Simulation summary

According to DFT (LDA), EuO (space group Fm-3m) has a cell volume of 117.9 Å³ and a number of formula units Z of 4. According to MACE-MPA-0+D3(BJ) (machine-learned potential), CsAu2As (space group Cmcm) has a unit-cell volume of 529.4 Å³ and a number of formula units Z of 4. At the rev-vdW-DF2 level, Pb2RuTaO6 (space group Pmm2) shows a volume of the unit cell of 130.4 Å³, a number of formula units Z of 1 and a volume per atom of 13.04 Å³. According to optB88-vdW, CsNaH2 (space group R3m) has a cell volume V (hexagonal axes) of 268.9 Å³ and a number of formula units Z of 3. At the MACE-MPA-0 (machine-learned potential) level, TiSiO4 (space group Cmmm) shows a unit cell volume (Z = 2) of 111.1 Å³ and a volume per atom of 9.256 Å³. At the r2SCAN+SOC level, SrPb5Te6 (space group C2/m) shows a volume of the conventional unit cell (Z = 2) of 849.0 Å³. According to HSE06+D3, LuCl3 (space group P6_3/m) (remark: doubtful: it relaxed to a cell whose proportions differ from the given one's by over 8%) has a volume of the unit cell (8 atoms) of 220.1 Å³. At the PET-MAD-S 1.6 (machine-learned potential) level, BaSrF2 (space group C2/m) shows a conventional cell volume of 227.2 Å³ and a number of formula units Z of 2.